Calculated properties

compound, symmetry, functional, result
Fe5Al, Cmmm, r²SCAN, energy above hull 40 meV/atom; cohesive energy 4.58 eV/atom; states at Fermi level 0.67 per eV per atom; unenhanced Sommerfeld coefficient 9.48 mJ/(mol K²); density 7.02 g/cm³
Sc2SeI2, R-3m, r2SCAN+rVV10, energy above hull 0.0 meV/atom; cohesive energy 4.38 eV/atom; states at Fermi level 0.39 per eV per atom; unenhanced Sommerfeld coefficient 4.60 mJ/(mol K²); density 5.08 g/cm³; formation energy with spin-orbit coupling -1.562 eV/atom
Ba-Pt-Zn-Ga compound Ba2Pt3ZnGa4, No. 115, r²SCAN, energy above hull 43 meV/atom; cohesive energy 4.14 eV/atom; states at Fermi level 0.51 per eV per atom; unenhanced Sommerfeld coefficient 12.0 mJ/(mol K²); density 9.42 g/cm³; formation energy with spin-orbit coupling -0.731 eV/atom
Ca-Ir-Ga compound CaIrGa6, No. 123, r²SCAN, energy above hull 17 meV/atom; cohesive energy 3.73 eV/atom; states at Fermi level 0.30 per eV per atom; unenhanced Sommerfeld coefficient 5.60 mJ/(mol K²); density 7.24 g/cm³; formation energy with spin-orbit coupling -0.441 eV/atom
Ca-Hf-Ni-Al compound CaHfNi2Al4, No. 38, r²SCAN, energy above hull 61 meV/atom; cohesive energy 4.53 eV/atom; states at Fermi level 0.45 per eV per atom; unenhanced Sommerfeld coefficient 8.40 mJ/(mol K²); density 5.58 g/cm³; formation energy with spin-orbit coupling -0.516 eV/atom
Y2Cu2Ga, Immm, r²SCAN, energy above hull 38 meV/atom; cohesive energy 4.19 eV/atom; states at Fermi level 0.61 per eV per atom; unenhanced Sommerfeld coefficient 7.15 mJ/(mol K²); density 6.36 g/cm³
tetragonal Heusler Rh2FeSn, -, r²SCAN, energy above hull 0.0 meV/atom; cohesive energy 5.09 eV/atom; states at Fermi level 0.26 per eV per atom; unenhanced Sommerfeld coefficient 2.44 mJ/(mol K²); density 10.57 g/cm³; formation energy with spin-orbit coupling -0.379 eV/atom
Sr-La-Pd compound Sr2LaPd, No. 129, r²SCAN, energy above hull 32 meV/atom; cohesive energy 3.30 eV/atom; states at Fermi level 0.72 per eV per atom; unenhanced Sommerfeld coefficient 6.76 mJ/(mol K²); density 4.15 g/cm³